First-principles data

crystal; space group; theory; result
AgSeO4; Pnma; r2SCAN; energy of formation -0.48 eV/atom
Mg4Ra2Se5S; C2; PET-MAD-S 1.6 (machine-learned potential); bulk modulus 48 GPa
Ga4HgSb4Te; R3m; r2SCAN+rVV10; energy of formation -0.19 eV/atom
MoW2Nb8; C2/m; r2SCAN; calculated band gap 0.00 eV